Crystal; Space group; Functional; Mean interband ε2 from 800 to 2500 nm
Zr5AgSn3; P63/mcm; r2SCAN meta-GGA; 29
NiAs-type titanium monoantimonide; -; r2SCAN meta-GGA; 22
tetragonal intermetallic Ni₂PtCu; #119; r2SCAN meta-GGA; 56
tetragonal Cu₅SnAs (copper tin arsenide); #123; r2SCAN meta-GGA; 28